First-principles data

r²SCAN+rVV10 gives a (001)-oriented V₇S₁₂ surface (C2/m) (terminated by 3 S, with 3 V, 3 S and V beneath) a work function of 6.2 eV.